Task: estimate the DFT (r2SCAN) result for YAuSb (P63/mmc, #194).
Answer: unit cell volume (Z = 4) 295.2 Å³

Task: estimate the DFT (r2SCAN) result for Fe6PdCuAl8 (P4/mmm, #123).
Answer: unit cell volume (Z = 1) 202.4 Å³ and volume per atom 12.65 Å³

Q: What does DFT (r2SCAN) give for Lu3O4F (Cmc21)?
A: The unit cell volume (32 atoms) is 453.8 Å³.

Q: What does DFT (r2SCAN) give for TaMo2MnC2 (Pc)?
A: The unit cell volume (12 atoms) is 148.4 Å³.

Task: estimate the DFT (PBEsol) result for Ir2HgGa (P42/mmc).
Answer: unit cell volume 245.9 Å³ and number of formula units Z 4

Task: estimate the DFT (PBEsol) result for rocksalt-derived Mg2NbN3 (C2/m, #12).
Answer: unit cell volume (Z = 4) 247.7 Å³

Q: What does SevenNet-l3i5 (machine-learned potential) give for KBiF4 (R-3m, #166)?
A: The unit cell volume (hexagonal axes) is 318.9 Å³ and the number of atoms in the cell is 18.

Q: What does DFT (LDA) give for CdMnZnSe3 (Imm2, #44) (remark: not the ground state)?
A: The unit cell volume (12 atoms) is 295.3 Å³.

Q: What does LDA+SOC give for SbH (antimony monohydride) (P21/m, #11)?
A: The unit cell volume is 75.63 Å³ and the number of atoms in the cell is 4.

Q: What does DFT (LDA) give for α-quartz silicon dioxide (P3221, #154)?
A: The unit cell volume is 109.1 Å³ and the number of formula units Z is 3.

Q: What does DFT (LDA) give for CdAs2 (cadmium diarsenide) (I4122, #98)?
A: The unit cell volume is 284.1 Å³ and the number of atoms in the cell is 12.

Task: estimate the DFT (PBE) result for CsB2F7 (P1).
Answer: unit cell volume 239.0 Å³ and number of atoms in the cell 10